Within r2SCAN+rVV10, Na₃IBr₂ [Immm, No. 71] is found to have a nearest-neighbour Na–Br distance of 2.93 Å and a nearest-neighbour Na–I distance of 3.05 Å.

Mn2FePt5 [Cmmm] was studied in r²SCAN, where its nearest-neighbour Fe–Pt distance equals 2.61 Å and its nearest-neighbour Mn–Pt distance equals 2.71 Å.